| crystal | symmetry | functional | remark | result |
|---|---|---|---|---|
| α-elemental nitrogen | Pa-3 | rev-vdW-DF2 | doubtful: two programs disagree under rev-vdW-DF2 | unit cell volume (8 atoms) 171.0 Å³; volume per atom 21.37 Å³ |
| CaIn2P2 | R-3m | PET-OMat-S (machine-learned potential) | - | unit cell volume (hexagonal axes) 379.3 Å³; number of formula units Z 3 |
| Mn2FeNi | Pmm2 | DFT (LDA) | - | unit-cell volume 39.51 Å³; number of formula units Z 1; volume per atom 9.877 Å³ |
| Ag3NbS4 | P-43m | PET-MAD-S 1.6 (machine-learned potential) | - | unit-cell volume (8 atoms) 225.7 Å³ |
| BaSiCO | P3m1 | SevenNet-l3i5 (machine-learned potential) | - | cell volume 77.46 Å³; number of atoms in the cell 4 |
| WMoSi | F-43m | PET-OMat-S (machine-learned potential) | - | conventional cell volume (12 atoms) 213.9 Å³ |
| Hg3STe2 | Cc | r²SCAN+D3(BJ)-ATM | - | volume of the conventional unit cell 758.5 Å³; number of formula units Z 4; volume per atom 31.60 Å³ |
| Na2Re2BAs2 | I4/mmm | DFT (r2SCAN) | - | unit cell volume 252.1 Å³; number of formula units Z 2; volume per atom 18.01 Å³ |
| NaScTi2O6 | R3 | DFT (r2SCAN) | - | cell volume (hexagonal axes) 333.3 Å³; number of atoms in the cell 30; volume per atom 11.11 Å³ |
| GaBiO4 | Cmmm | WC | - | unit cell volume (12 atoms) 145.9 Å³; volume per atom 12.16 Å³ |
| FeB2 | P6/mmm | DFT (PBEsol) | - | unit-cell volume (Z = 1) 21.16 Å³ |
| La3Cu4Al2In2 | Fmm2 | PET-OMat-S (machine-learned potential) | - | unit-cell volume (Z = 4) 969.7 Å³; volume per atom 22.04 Å³ |
| Y3Al | Pm-3m | PET-MAD-S 1.6 (machine-learned potential) | - | unit-cell volume (Z = 1) 109.0 Å³ |
| CrH2P3O10 | P21/c | r²SCAN+U | - | volume of the unit cell 732.8 Å³; number of atoms in the cell 64 |
| ScAlNb2Te6 | P21/c | r²SCAN+rVV10 | - | conventional cell volume (Z = 4) 1106 Å³; volume per atom 27.66 Å³ |
| Y2GaInN4 | R3m | MACE-MPA-0+D3(BJ) (machine-learned potential) | - | volume of the conventional unit cell (hexagonal axes) 306.6 Å³; number of formula units Z 3; volume per atom 12.78 Å³ |
| Sc6GaN7 | Immm | DFT (PBEsol) | - | cell volume V (Z = 2) 305.9 Å³ |
| copper monobromide-V | - | r²SCAN+D4 | - | unit cell volume (Z = 8) 318.9 Å³ |
| Rb2HgGeSe4 | I-42m | PBEsol+D3(BJ) | - | conventional cell volume 432.1 Å³; number of formula units Z 2; volume per atom 27.01 Å³ |
| lithium selenoindate | P-4m2 | DFT (PBEsol) | - | conventional cell volume 102.3 Å³; number of atoms in the cell 4 |
| YB6 | Pm-3m | vdW-DF2 | - | volume of the unit cell (7 atoms) 70.14 Å³; volume per atom 10.02 Å³ |
| WAs | I4_1md | DFT (r2SCAN) | - | volume of the conventional unit cell (Z = 4) 129.7 Å³ |
| TaTi3C4 | Cmmm | DFT (r2SCAN) | - | unit cell volume 166.3 Å³; number of atoms in the cell 16 |
| LiSr3SbO6 | R-3c | r²SCAN+rVV10 | - | volume of the unit cell (hexagonal axes, 66 atoms) 920.0 Å³ |
| BAl3N3Sb | P3m1 | r²SCAN+rVV10 | - | cell volume V (8 atoms) 107.6 Å³ |
| CsLaCo2Ni2As4 | P-4m2 | DFT (r2SCAN) | - | cell volume (10 atoms) 201.6 Å³ |
| V4AuGa | Cmmm | DFT (r2SCAN) | - | unit cell volume 170.8 Å³; number of atoms in the cell 12 |
| orthorhombic AgCNS | - | DFT (r2SCAN) | - | unit cell volume 320.7 Å³; number of formula units Z 4 |
| SrPtCl6 | R-3m | PET-OMat-S+D3(BJ) (machine-learned potential) | - | conventional cell volume (hexagonal axes) 619.3 Å³; number of formula units Z 3 |
| Ag3TeS3F | R3m | PBEsol+D3 | - | cell volume V (hexagonal axes) 521.9 Å³; number of formula units Z 3 |
| LaY3Se4 | Pm-3m | PET-OMat-S (machine-learned potential) | - | unit-cell volume (8 atoms) 201.7 Å³; volume per atom 25.21 Å³ |
| orthorhombic GeNi | Pnma | DFT (PBEsol) | - | volume of the conventional unit cell (Z = 4) 104.9 Å³; volume per atom 13.12 Å³ |